DFT results

[r²SCAN] orthorhombic Nb₂WTa₅ intermetallic (Imm2): unit cell volume (16 atoms) = 283.5 Å³
[GGA-PBE] orthorhombic ordered Mg₀.₂₅Cd₀.₇₅F₂ (Immm): unit cell volume = 356.3 Å³, number of atoms in the cell = 24
[MACE-MPA-0 (machine-learned potential)] orthorhombic titanium orthosilicate (Cmmm): unit cell volume (12 atoms) = 111.1 Å³
[r²SCAN] Al2B2PAs3 (Cm): unit cell volume (Z = 2) = 280.2 Å³
[r²SCAN] monoclinic strontium bismuth tantalum oxide (Sr₂BiTaO₆) (C2/m): unit cell volume (20 atoms) = 295.6 Å³
[MACE-MPA-0 (machine-learned potential)] hcp silver (P6₃/mmc): unit cell volume (2 atoms) = 36.05 Å³
[rMS-RPBEl] cubic strontium molybdenum selenide (SrMoSe₃) (Pm3̄m): unit cell volume (Z = 1) = 126.9 Å³, volume per atom = 25.39 Å³
[r²SCAN] monoclinic barium hafnium oxide (Ba₂Hf₃O₈) (C2/m): unit cell volume = 426.4 Å³, number of formula units Z = 2
[r²SCAN+U] tetragonal cesium vanadium oxide (Cs₂V₄O₉) (P4₂/m): unit cell volume = 501.9 Å³, number of formula units Z = 2
[LDA] TaWCo6 (Fm-3m): unit cell volume = 354.9 Å³, number of atoms in the cell = 32, volume per atom = 11.09 Å³
[r²SCAN] LaHfFe2 (I4/mmm): unit cell volume = 333.0 Å³, number of atoms in the cell = 16
[GGA-PBEsol] tetragonal Al₃PSb₂ (I4̄m2): unit cell volume (12 atoms) = 311.3 Å³
[rev-vdW-DF2] NbTe2 (Pa-3): unit cell volume = 324.3 Å³, number of formula units Z = 4
[LDA] tetragonal titanium vanadium tungsten nitride (Ti₂VWN₂) (P4mm): unit cell volume (6 atoms) = 70.00 Å³
[GGA-PBEsol] Zn2SnTe4 (I-4): unit cell volume (Z = 2) = 431.5 Å³, volume per atom = 30.82 Å³
[LDA] body-centered cubic tin: unit cell volume (2 atoms) = 50.99 Å³, volume per atom = 25.49 Å³
[r²SCAN+rVV10] monoclinic potassium scandium oxide (KSc₃O₅) (C2/m): unit cell volume (36 atoms) = 487.4 Å³, volume per atom = 13.54 Å³
[LDA] monoclinic ScIn₂SbTe₆ (Pm): unit cell volume (10 atoms) = 325.1 Å³
[r²SCAN+U] cubic cesium zinc vanadium fluoride (Cs₂ZnVF₆) (Fm3̄m): unit cell volume = 612.8 Å³, number of formula units Z = 4, volume per atom = 15.32 Å³
[GGA-PBEsol] simple cubic Bi (Pm-3m): unit cell volume = 33.47 Å³, number of atoms in the cell = 1
[PET-OMAD-S (machine-learned potential)] Zr4N4TeSe (C2/m): unit cell volume (40 atoms) = 626.6 Å³, volume per atom = 15.67 Å³
[r²SCAN] orthorhombic CuAl₂SbSe₂ (Cmc2₁): unit cell volume (Z = 4) = 578.4 Å³
[GGA-PBEsol] tetragonal Tl₂SiBrI₅ (I4mm): unit cell volume (Z = 2) = 617.1 Å³
[GGA-PBEsol] tetragonal strontium iron tantalum oxide (Sr₂FeTaO₆) (P4/mmm) (remark: doubtful): unit cell volume (Z = 1) = 123.3 Å³, volume per atom = 12.33 Å³
[r²SCAN+rVV10] orthorhombic Sn₂GeO₆ (Pbcn): unit cell volume = 389.5 Å³, number of atoms in the cell = 36
[optB88-vdW] Cs2Pd3S4 (Fmmm): unit cell volume = 965.9 Å³, number of atoms in the cell = 36
[PET-MAD-S 1.6 (machine-learned potential)] hexagonal YZnIn intermetallic (P6̄2m): unit cell volume = 202.6 Å³, number of formula units Z = 3
[rev-vdW-DF2] Hf2Mo2SeTe7 (Pm): unit cell volume = 323.6 Å³, number of atoms in the cell = 12
[GGA-PBE] WS3 (P6/mmm): unit cell volume (Z = 3) = 336.0 Å³
[r²SCAN] tetragonal Co₈Pd intermetallic (I4/mmm): unit cell volume = 204.7 Å³, number of atoms in the cell = 18, volume per atom = 11.37 Å³
[r²SCAN+rVV10] tetragonal Mg₂YCu₂ intermetallic (I4/mmm): unit cell volume (Z = 2) = 192.7 Å³, volume per atom = 19.27 Å³
[rev-vdW-DF2] hexagonal CrSbI (P6̄m2): unit cell volume (Z = 2) = 172.1 Å³